At the DFT (r2SCAN) level, LiSbSe2 (Fd-3m) shows a unit-cell volume (Z = 16) of 1487 Å³.
At the HSEsol level, K2AgPdCl6 (No. 128) shows a unit-cell volume (20 atoms) of 487.0 Å³ and a volume per atom of 24.35 Å³.
According to MACE-MPA-0+D3(BJ) (machine-learned potential), Al5NP4 (No. 82) has a unit-cell volume of 354.1 Å³ and a number of atoms in the cell of 20.
According to DFT (r2SCAN), gallium antimonate (GaSbO4) (No. 12) has a unit-cell volume (Z = 4) of 298.8 Å³.